The (10-1) face of Fe₃Ga₃Si₂ in #2 was studied in RPBE, where its ΔE_O (RPBE) equals -0.52 eV, its ΔE_N (RPBE) equals 0.23 eV and its RPBE adsorption energy of N relative to that of O equals 0.745 eV.
Within RPBE, the (111) surface of PaIr3 in Pm-3m is found to have a ΔE_O (RPBE) of -0.46 eV, a ΔE_N (RPBE) of -0.13 eV and a RPBE adsorption energy of N relative to that of O of 0.337 eV.